First-principles data

1. triclinic O₄₈Pb₁₅TaZr₁₆ (space group P1, no. 1): DFT-r2SCAN net moment 0.00 μB/formula unit
2. tetragonal LaPt₂Sn₂ (space group P4/nmm, no. 129): DFT-r2SCAN total magnetization per formula unit 0.00 μB
3. trigonal CoIrSb₂ (space group P3̄m1, no. 164): DFT-r2SCAN total spin moment per formula unit 0.00 μB
4. orthorhombic BCoNi (space group Ima2, no. 46): DFT-r2SCAN (remark: other calculations of this phase find no net moment) net moment 1.5 μB/formula unit
5. triclinic Cl₈K₂O₂OsRu (space group P1̄, no. 2): DFT (LDA) (remark: another spin order may be lower) magnetic moment per formula unit 1.08 μB
6. cubic Ba₆Ca₁₆Sr₇ (space group Fm3̄m, no. 225): DFT-r2SCAN total spin moment 0.64 μB per formula unit
7. monoclinic In₂LaNi₂ (space group C2/m, no. 12): DFT-PBEsol total spin moment 0.00 μB/formula unit
8. tetragonal BePd₆Sc (space group P4/mmm, no. 123): DFT-r2SCAN magnetic moment 0.00 μB/formula unit
9. L12 CoNi3 (space group Pm-3m): DFT-r2SCAN (remark: doubtful: the run may have ended in a false, metastable or unconverged electronic or spin state) magnetic moment per formula unit 4.21 μB
10. hexagonal cesium trichlorovanadate(II): DFT-PBEsol (remark: not the ground state) magnetic moment per formula unit 2.4 μB
11. orthorhombic CoCs₂Pd₂S₄ (space group Fmmm, no. 69): DFT-HSE06 (remark: the magnetic order is undecided) magnetic moment 0.00 μB per formula unit
12. tetragonal lanthanum orthoferrite (space group P4mm, no. 99): MGGAC total spin moment 0.00 μB per formula unit